Calculated properties

[PBE] zirconium disilicide in I4/mmm, no. 139: cell volume = 99.09 Å³, number of atoms in the cell = 6
[r2SCAN] BaMg2(AsO4)2 in R-3, no. 148: cell volume (hexagonal axes) = 507.4 Å³, number of formula units Z = 3
[PBEsol] Cd2Zn3Te5 in I-4m2, no. 119: cell volume = 606.0 Å³, number of formula units Z = 2
[r2SCAN+SOC] BaSrAgGe in R3m, no. 160: cell volume (hexagonal axes) = 471.8 Å³, number of atoms in the cell = 12
[rigid-ion Morse (force field)] monoclinic CaGe2O5: cell volume (32 atoms) = 378.2 Å³, volume per atom = 11.82 Å³
[r2SCAN+rVV10] Tl3La2AcS6 in C2/m, no. 12: cell volume = 707.8 Å³, number of formula units Z = 2, volume per atom = 29.49 Å³
[PBE] alpha-Ga2O3 in R-3c: cell volume (hexagonal axes, Z = 6) = 302.6 Å³, volume per atom = 10.09 Å³
[r2SCAN+rVV10] KLaCu2Sb2S6 in Pmn21: cell volume = 557.3 Å³, number of atoms in the cell = 24
[PBE] K2NiSb2 in Cmcm, no. 63: cell volume (20 atoms) = 643.6 Å³
[MACE-MPA-0 (machine-learned potential)] CoRu in Cmcm: cell volume = 98.87 Å³, number of formula units Z = 4, volume per atom = 12.36 Å³
[LDA] BaWF6 in Fm-3m, no. 225: cell volume (Z = 4) = 702.2 Å³
[r2SCAN] LiBa2OsO6 in Fm-3m, no. 225: cell volume (40 atoms) = 531.2 Å³
[vdW-DF3-opt2] β-GaSe in P63/mmc: cell volume = 199.0 Å³, number of formula units Z = 4, volume per atom = 24.87 Å³
[r2SCAN] LaRhPtGa2 in P4/nmm, no. 129: cell volume = 191.9 Å³, number of atoms in the cell = 10
[r2SCAN] ErNi9In2 in P4/mbm: cell volume (24 atoms) = 318.7 Å³
[PET-OMat-S (machine-learned potential)] Ta4Pt in R-3m: cell volume (hexagonal axes) = 263.9 Å³, number of atoms in the cell = 15
[PBE+D3(BJ)] HfTaSe2Te2 in Pm, no. 6: cell volume = 147.4 Å³, number of atoms in the cell = 6
[r2SCAN+rVV10] MoPt3P5 in Pca21, no. 29: cell volume = 1115 Å³, number of formula units Z = 8, volume per atom = 15.49 Å³
[r2SCAN] cubic indium nitride: cell volume = 125.0 Å³, number of atoms in the cell = 8
[r2SCAN] Hf2WSi6 in C222, no. 21: cell volume (Z = 2) = 269.7 Å³
[optB86b-vdW] YAP (yttrium orthoaluminate): cell volume (Z = 4) = 205.2 Å³
[r2SCAN] Ge9O3N10 in P21/m, no. 11: cell volume = 677.6 Å³, number of formula units Z = 2
[r2SCAN] Ti4Mn3Ru in Pmmm, no. 47 (remark: doubtful): cell volume (Z = 1) = 112.7 Å³, volume per atom = 14.09 Å³
[r2SCAN] CsAg2F5 in C2/c, no. 15: cell volume (Z = 4) = 593.3 Å³